Computed values

r2SCAN predicts that La2Pt7Al12 [P-6] has a reflectance (450 nm) of 45 %, a reflectance (550 nm) of 48 %, a reflectance (633 nm) of 52 % and a reflectance (650 nm) of 53 %.
r2SCAN predicts that HfTi2Ir3 [P4/mmm] has a reflectance (450 nm) of 51 %, a reflectance (550 nm) of 56 %, a reflectance (633 nm) of 54 % and a reflectance (650 nm) of 53 %.